La$_{3}$SbO$_{3}$ (C2/m, No. 12), zirconium replacing lanthanum, Wyckoff site 4i, x = 0.13, y = 0, z = 0.9 by r2SCAN with HSE06 band edges (remark: further charges may be stable) -> number of unpaired electrons (q = +1) 0.00, number of unpaired electrons (q = 0) 1, number of unpaired electrons (q = -3) 2